compound; symmetry; theory; result
K2ZnS2; #72; HSE06 hybrid DFT; unit-cell volume (20 atoms) 531.4 Å³
Al4ZnGa; P4/mmm; r2SCAN meta-GGA; unit-cell volume (6 atoms) 95.00 Å³
Ta3Te5; C2/m; r2SCAN+rVV10; unit-cell volume (128 atoms) 3401 Å³
TlPb; #166; r2SCAN meta-GGA; unit-cell volume (hexagonal axes, 6 atoms) 183.4 Å³